Simulation summary

intermetallic La$_{4}$Pt$_{2}$Cu$_{5}$ (P2/m, No. 10) / r²SCAN / L* 75 / CIELAB a* 2 / CIELAB yellow-blue coordinate b* 2 / metric chroma C*$_{ab}$ 3